Calculated properties

- BaKO4Pa [I4mm, #107]: HSE06 computed band gap 5.19 eV
- RhPt3B [Immm]: r²SCAN real part of the dielectric constant at a wavelength of 633 nm -11, Im(ε) at 633 nm 15
- MoSn2S4Se2 [P-3m1]: LDA (remark: doubtful: it includes the strain energy of another functional's geometry) E_form -0.43 eV/atom
- h-LuMnO3 [P63cm, #185]: r²SCAN+U C11 239 GPa, C12 125 GPa, C13 129 GPa, C33 357 GPa, C44 105 GPa
- CoGeSc [Pnma, #62]: r²SCAN compression modulus 116 GPa
- As2NiSc2 [P63/mmc, #194]: r²SCAN N_3d(E_F) of Sc in states/(eV·Sc atom) 0.40, N_3d(E_F) of Ni in states/(eV·Ni atom) 0.22, N_4s(E_F) of As in states/(eV·As atom) 0.001, N_4p(E_F) of As in states/(eV·As atom) 0.056
- HfCoBC [P4/nmm]: r²SCAN compression modulus 252 GPa
- C6H3CsN2O6 [P-1, #2]: r²SCAN+rVV10 electron occupation of the 5p subshell per cesium atom 6.0, normalized first moment of the occupied Cs 5p projected density of states about the VBM -6.50 eV, electron occupation of the 2p subshell per carbon atom 2.6, normalized first moment of the occupied C 2p projected density of states about the VBM -5.47 eV, electron occupation of the 2p subshell per oxygen atom 4.5, normalized first moment of the occupied O 2p projected density of states about the VBM -3.99 eV
- Sr2Pd3CuGe4 [P-4m2]: r²SCAN worst-axis ρ_0λ 36.9 ×10⁻¹⁶ Ω m²
- In0.6875Al0.3125As/GaSb on InAs(110): HSE06 with spin–orbit coupling conduction band discontinuity ΔE_c (positive if higher in the second layer) 0.697 eV, valence band discontinuity ΔE_v (positive if higher in the first layer) -0.724 eV, computed bandgap of the first layer 0.647 eV, computed bandgap of the second layer 0.619 eV
- BiLiO4Pd2 [P4/nmm, #129]: r²SCAN Li-site V_zz -0.05 ×10²¹ V/m², η_Q(Li) 0.00, magnitude of C_Q(Li) 0.048 MHz, max. NQR freq. (Li) 0.024 MHz, Bi-site V_zz -44.2 ×10²¹ V/m², η_Q(Bi) 0.00
- Bi2FeO6 [P42/mnm, #136], (001) face, terminated by a half layer of FeO2 over BiO2: r²SCAN scalar surface stress ½ Tr f (positive if tensile) -0.9 N/m
- La2SiO5 [C2/c]: r²SCAN a-axis CTE at room temperature 0.2 ppm/K, b-axis CTE at room temperature 12.8 ppm/K, axial thermal expansivity α_c at room temperature 9.0 ppm/K
- Ca4Al2Ge2AsP [Pm]: mTASK electron effective mass m* 0.29 m₀
- C28H30N4O2S2 [P-1, #2]: r²SCAN+rVV10 electron occupation of the 2p subshell per carbon atom 2.7, normalized first moment of the occupied C 2p projected density of states about the VBM -5.48 eV, electron occupation of the 1s subshell per hydrogen atom 0.7, normalized first moment of the occupied H 1s projected density of states about the VBM -5.96 eV, electron occupation of the 2p subshell per oxygen atom 4.7, normalized first moment of the occupied O 2p projected density of states about the VBM -3.71 eV
- ZnHg4S4Te [I-4]: MACE-MPA-0 (machine-learned potential) E_form -0.25 eV/atom